At the MACE-MPA-0 (machine-learned potential) level, GaZrCN [R3m, No. 160] shows a lowest zone-centre optic mode frequency (negative when imaginary) of 72.88 cm^-1. At the r2SCAN+rVV10 level, TlMnPaSe4 [P2_1/m, No. 11] shows an E above hull of 60 meV per atom, an E_coh per atom of 4.42 eV atom⁻¹, a ρ of 7.08 g cm⁻³ and a formation energy with SOC of -1.055 eV atom⁻¹. At the DFT-r2SCAN level, Mg2Ir5BeB2 [P4/mbm, No. 127] shows a second-order elastic constant C11 of 390 GPa, a second-order elastic constant C12 of 187 GPa, a second-order elastic constant C13 of 130 GPa, a second-order elastic constant C33 of 482 GPa, a second-order elastic constant C44 of 92.7 GPa and a second-order elastic constant C66 of 132 GPa. At the r2SCAN+U level, ZnNi4O6 [Cmcm, No. 63] shows a principal EFG component Vzz at the Zn site of 5.94 ×10²¹ V/m², a Zn quadrupolar asymmetry parameter ηQ of 0.48, an unsigned quadrupole coupling constant (QCC) of Zn of 17.5 MHz and a frequency of the uppermost Zn NQR line of 5.04 MHz. At the r2SCAN+SOC level, Hf2ZrRh [P4/mmm, No. 123] (+1.6% uniaxial strain along [110]) shows a volume per atom of 19.8 Å3/atom. According to DFT-r2SCAN, V2AuGa [P4/mmm, No. 123] has a vanadium 3d occupation number per atom of 3.9, a centre of gravity of the occupied V 3d states with respect to the Fermi energy of -1.49 eV, a gold 5d occupation number per atom of 9.5, a centre of gravity of the occupied Au 5d states with respect to the Fermi energy of -5.52 eV, a gallium 4s occupation number per atom of 1.3 and a centre of gravity of the occupied Ga 4s states with respect to the Fermi energy of -7.16 eV. At the the study of a defect (r2SCAN+rVV10, against HSE06's band edges) level, substitutional arsenic on the selenium site (AsSe) in CsInSe2 [C2/c, No. 15] shows a defect formation energy (DFE) with EF at the center of the band gap, under defect-favoring growth conditions of 0.97 eV. According to r2SCAN+D4, CuGa2O3(OH) [P21/m] has a volume per atom of 9.7 Å3/atom. According to r2SCANh, In2V2O7 [C2/m, No. 12] has a maximum magnetic moment on an individual atom of 0.77 μ_B and a volume magnetization μ0M of 0.16 T. According to r2SCAN with HSE06 band edges, F on O's site in AlVO4 [C2/m] (site 4i at 0.14 0 0.01) (remark: further charges may be stable) has an emission FWHM at 300 K for hole capture in charge state 0 of 0.57 eV. In the lab, CaTiO3 (perovskite, Pnma) shows a density of 4.03 g/cm³ (293 K). At the DFT-r2SCAN level, calcium titanate [R-3, No. 148] shows a ρ of 3.74 g cm⁻³, a decomposition energy (negative if stable) of 48 meV per atom and an E_coh per atom of 6.45 eV atom⁻¹. At the rVV10 level, silicon tetrachloride [I-42m, No. 121] shows a lowest zone-centre optic mode frequency (negative when imaginary) of 65.78 cm^-1. At the r2SCAN+rVV10 level, Tl3RhF7 [P1] shows a maximum integrated spin magnetization within an atomic sphere of 0.50 μ_B. At the r2SCAN+U level, Na2SrV3O9 [P21/c] shows a principal EFG component Vzz at the Sr site of -3.84 ×10²¹ V/m², a Sr quadrupolar asymmetry parameter ηQ of 0.68, an unsigned quadrupole coupling constant (QCC) of Sr of 28.3 MHz and a frequency of the uppermost Sr NQR line of 4.54 MHz. At the r2SCAN+rVV10 level, the Ag(110)–1L α-In2Se3 (octahedral In down) interface shows an unrelaxed work of separation W_sep of 0.929 J/m^2, a height of the monolayer above the substrate surface of 2.294 Å, a WF of the contact of 4.184 eV and a change in E_vac after adding the 2D layer of -0.323 eV. At the DFT-PBEsol level, YAgOS [R-3m, No. 166] (remark: doubtful) shows an average ε∞ of 6.645 and a directionally averaged long-wavelength refractive index of 2.578.